Calculated properties

When yttrium cobalt germanide (Y₂CoGe₄) in Amm2 is calculated with DFT (r2SCAN), the total magnetic moment is 0.00 μB/formula unit.

When β-Li₃VO₄ is calculated with DFT (r2SCAN), the total magnetic moment is 0.00 μB/formula unit.

We ran r2SCAN+rVV10 on OsSbTe in Pbca and found that its total magnetic moment is 0.00 μB/formula unit.

When LuV₃₁C₃₁H in I4mm is calculated with DFT (r2SCAN), the total magnetic moment is 0.00 μB/formula unit.